We ran PET-OMAD-S (machine-learned potential) on Ti2ZrN3 (space group I4/mmm) and found that its unit cell volume (12 atoms) is 123.0 Å³. When Mn2Co21B6 (space group Fm-3m) is calculated with DFT (r2SCAN), the volume of the conventional unit cell (Z = 4) is 1130 Å³. When TiScO3 (space group Pm-3m) is calculated with PET-OMat-S (machine-learned potential), the conventional cell volume is 57.05 Å³ and the number of formula units Z is 1. We ran vdW-DF3-opt1 on Hf4ZrAg5 (space group P4/mmm) and found that its cell volume V is 188.2 Å³ and its number of formula units Z is 1. We ran r2SCAN+rVV10 on Cs2Na2NpSe4 (space group C2/m) and found that its volume of the unit cell (18 atoms) is 570.4 Å³ and its volume per atom is 31.69 Å³. When PtCuAl4 (space group P4/mmm) is calculated with SevenNet-l3i5 (machine-learned potential), the unit-cell volume is 104.2 Å³, the number of atoms in the cell is 6 and the volume per atom is 17.37 Å³. We ran r2SCAN+rVV10 on TiCoGe (space group Cmc21) and found that its unit cell volume (12 atoms) is 164.4 Å³. When Y3PSb2 (space group P-3m1) is calculated with PET-OMAD-S (machine-learned potential), the volume of the unit cell (6 atoms) is 157.2 Å³. When Zr3HfSe8 (space group Pmm2) is calculated with PBE+D3(BJ), the volume of the unit cell is 309.5 Å³ and the number of atoms in the cell is 12. When anti-K2NiF4-type K4OBr2 is calculated with DFT (PBEsol), the conventional cell volume is 431.0 Å³ and the number of atoms in the cell is 14. When LaAuAs2 (space group Pnma) is calculated with DFT (r2SCAN), the unit-cell volume is 365.3 Å³ and the number of atoms in the cell is 16. We ran revPBE+D3 on 1T-PtS2 (space group P-3m1) and found that its unit cell volume (3 atoms) is 49.17 Å³ and its volume per atom is 16.39 Å³.